r2SCAN meta-GGA run on LaIr2Ge2 (P4/nmm, no. 129) finished: volume of the unit cell = 187.2 Å³, number of atoms in the cell = 10, volume per atom = 18.72 Å³
MACE-MPA-0+D3(BJ) (machine-learned potential) run on ordered W0.5Mo0.5SeTe (P-6m2, no. 187) finished: cell volume = 134.2 Å³, number of atoms in the cell = 6
GFN1-xTB (tight binding) run on InGa6P5As2 (R3m, no. 160) finished: volume of the unit cell (hexagonal axes, Z = 3) = 971.9 Å³, volume per atom = 23.14 Å³
PET-MAD-S 1.6+D3(BJ) (machine-learned potential) run on chalcopyrite CuBS2 finished: conventional cell volume (Z = 4) = 222.3 Å³
r2SCAN meta-GGA run on RbBeInF4 (P21/m, no. 11) finished: unit cell volume (14 atoms) = 256.9 Å³
r²SCAN+rVV10 run on BaGdAuSe3 (Cmcm, no. 63) finished: unit cell volume = 640.3 Å³, number of formula units Z = 4
rSCAN run on ZnO (Pm-3m) finished: unit-cell volume (Z = 1) = 18.49 Å³, volume per atom = 9.245 Å³
DFT (PBE) run on sulvanite Cu3VS4 finished: cell volume (Z = 1) = 160.3 Å³